Computed values

WMoTe4 (C2/m) by rev-vdW-DF2 → cell volume 609.8 Å³, number of formula units Z 4, volume per atom 25.41 Å³
KSm2Sb3Se8 (Pnma, orthorhombic) by r²SCAN+rVV10 → cell volume (56 atoms) 1519 Å³